Simulation summary

When GaInAsSb (P4mm, No. 99) is calculated with optB88-vdW, the unit cell volume is 111.5 Å³ and the number of formula units Z is 1. When ZnHg2S3 (P-3m1, No. 164) is calculated with LDA, the volume of the unit cell is 110.1 Å³, the number of formula units Z is 1 and the volume per atom is 18.36 Å³.